Calculated properties

Within DFT-r2SCAN, Sr2CdWO6 (P21/c) is found to have a density of 6.90 g cm⁻³, an E<sub>compound</sub> − E<sub>competing</sub> phases of -6 meV/atom and a cohesive energy of the solid of 5.60 eV per atom. Fe6CoNi2Si3 (Imm2) was studied in HSE12 (remark: doubtful: the reference from which the result counts may be unsound), where its ΔE<sub>mix</sub> vs. F-43m Fe<sub>2</sub>CoSi and F-43m Fe<sub>2</sub>NiSi equals 14.60 meV/atom. Within DFT-r2SCAN, Li<sub>2</sub>PdPtH<sub>6</sub> (#148) is found to have a worst-axis resistivity scaling figure of merit ρ<sub>0</sub> × λ of 16.5 ×10⁻¹⁶ Ω m². Ba<sub>2</sub>LaCu<sub>2</sub>CoO<sub>7</sub> (#47) was studied in r2SCAN+U, where its Co-site V<sub>zz</sub> equals -12.1 ×10²¹ V/m², its asymmetry parameter η of the Co EFG tensor equals 0.52, its Co quadrupolar coupling constant C<sub>Q</sub> (absolute value) equals 123 MHz and its highest Co NQR frequency equals 25.7 MHz. Within DFT-HSE06, LiAg3HfTe4 (P-43m) is found to have a calculated direct gap E<sub>g</sub>,dir of 2.853 eV and a hole effective mass (harmonic mean over directions) of 0.469 m_0. The (010) surface of CrSb(PO4)2 (P21/m) (ending in 2 O over CrSbP2O4, from the bulk band edges) was studied in DFT-HSE06, where its E<sub>vac</sub> − E<sub>VBM</sub> equals 8.27 eV. Rb<sub>2</sub>SnTeS<sub>5</sub> (#36) was studied in r2SCAN+rVV10, where its Sn-site V<sub>zz</sub> equals -13.4 ×10²¹ V/m², its asymmetry parameter η of the Sn EFG tensor equals 0.12, its Te-site V<sub>zz</sub> equals -30.1 ×10²¹ V/m² and its asymmetry parameter η of the Te EFG tensor equals 0.09. Within DFT-r2SCAN, HfTaSnC (P-3m1) is found to have an average imaginary part of the interband relative permittivity (800–2500 nm) of 32. CuCoO<sub>2</sub> delafossite was studied in r2SCAN+U, where its electronic part of the relative permittivity (ε<sub>el</sub>) equals 9.12, its ionic permittivity equals 1.58, its refractive index equals 3.02, its birefringence δ equals 0.309, its electronic zero-frequency reflectivity R(0) equals 0.253 and its electronic polarizability equals 6.84 Å³ per formula unit. Within Boltzmann equation in r2SCAN+rVV10, with Si's mass set to 65.4, ZnSiAsP (#9) (temperature: 300, mass of: Si, mass: 65.4) is found to have a coherence fraction κ<sub>C</sub>/(κ<sub>P</sub> + κ<sub>C</sub>) at 300 K from r2SCAN BTE calculations with one element's mass modified of 0.33 %, a relative weight of four-phonon processes in the scattering of heat-conducting phonons at 300 K after changing the mass of one atomic species (r2SCAN Boltzmann transport) of 6.8 %, a phonon MFP at 50% κ<sub>L</sub> accumulation at 300 K from the r2SCAN BTE with the atomic mass of one element modified of 299.1 nm, a lattice thermal conductivity along the a axis at 300 K from the Boltzmann transport equation in r2SCAN with the atomic mass of one element changed of 24.20 W/m·K, a phonon thermal conductivity along the b axis at T = 300 K from r²SCAN Boltzmann transport calculations with the mass of one atomic species modified of 23.71 W/m·K and a κ<sub>L</sub> along c at 300 K (r2SCAN BTE, mass of one atomic species changed) of 24.72 W/m·K. In<sub>4</sub>BN<sub>2</sub>Sb<sub>3</sub> (#160) was studied in DFT-HSE06 (remark: doubtful), where its average DOS within approximately ±0.2 eV of the Fermi level equals 0.268 states/eV per atom. a-La<sub>0.48</sub>Si<sub>0.4</sub>Y<sub>0.12</sub>O<sub>1.074</sub>N<sub>0.418</sub> was studied in DFT-r2SCAN (remark: a learned potential made the glass), where its calculated bandgap with tail states equals 3.145 eV. Within DFT-r2SCAN, Ag<sub>2</sub>Au (#71) is found to have an e-ph coupling constant of 0.166 and an electron mean free path at 300 K of 37.94 nm. amorphous 46.9SnO<sub>2</sub>-38.9ZnO-14.3Ga<sub>2</sub>O<sub>3</sub> (mol%) was studied in r2SCAN with HSE06's shift (remark: a learned potential made the glass), where its index of refraction at 633 nm equals 2.035. Within r2SCAN with HSE06 band edges, the Si<sub>i</sub> defect in Al<sub>4</sub>SiO<sub>8</sub> (#12) (at the allowed chemical potentials that minimize its formation energy) is found to have an energy of formation for net charge +4 with the electron chemical potential at the VBM of -8.70 eV, an energy of formation for net charge +2 with the electron chemical potential at the VBM of -2.79 eV, an energy of formation for net charge +1 with the electron chemical potential at the VBM of 1.97 eV, an energy of formation for net charge 0 with the electron chemical potential at the VBM of 5.68 eV, an energy of formation for net charge -1 with the electron chemical potential at the VBM of 11.53 eV and an energy of formation for net charge -2 with the electron chemical potential at the VBM of 18.01 eV. a-Ta<sub>0.41</sub>Si<sub>0.36</sub>Y<sub>0.13</sub>Ti<sub>0.1</sub>O<sub>1.278</sub>N<sub>0.574</sub> was studied in DFT-r2SCAN (remark: a learned potential made the glass), where its ΔE<sub>f</sub> equals -2.406 eV per atom. Within r2SCAN+U, MgMnSiO<sub>5</sub> (#2) is found to have a slope of ln(magnetic moment) vs. ln(volume) of 0.27 and a modulus of hydrostatic compression of 109 GPa. Within DFT-r2SCAN, HfIr<sub>7</sub> (#225) is found to have a DOS at the Fermi level of 0.60 per eV per atom. Ba<sub>6</sub>NiAg<sub>2</sub> (#14) was studied in DFT-r2SCAN, where its DOS at the Fermi level equals 0.75 per eV per atom. Pr<sub>2</sub>TiO<sub>5</sub> (#62) was studied in DFT-r2SCAN, where its G equals 56.8 GPa, its Young's modulus (Y) equals 149 GPa, its Poisson's ratio equals 0.31, its density equals 5.60 g cm⁻³, its modulus of hydrostatic compression equals 133 GPa and its Ranganathan–Ostoja-Starzewski anisotropy index equals 0.30. Pr3Lu3CrSbTe (Pnnm) was studied in DFT-r2SCAN, where its enthalpy of formation equals -0.51 eV per atom. MgTaMoO6 (P42nm) was studied in DFT-HSE06, where its largest sphere-integrated Mo moment magnitude equals 0.53 Bohr magnetons. K<sub>3</sub>Yb(SO<sub>4</sub>)<sub>3</sub> (#9) was studied in DFT-r2SCAN, where its electron effective mass m<sub>n</sub>* (density of states) equals 15 m_0, its effective density of states in the conduction band at 300 K equals 1.4e+21 per cm³, its splitting between the lowest CB and the next like-spin CB equals 0.00 eV, its hole eff. mass equals 36 m_0, its hole DOS mass m<sub>dh</sub> equals 11 m_0 and its valence band effective density of states N<sub>v</sub> at 300 K equals 8.9e+20 per cm³. Within r2SCAN+rVV10, a film of tetragonal CuAl<sub>2</sub>(110) on cubic GaSb(110) is found to have a shortest nearest-neighbor distance across the interface of 2.62 Å and an interface dipole Δ of 0.28 eV.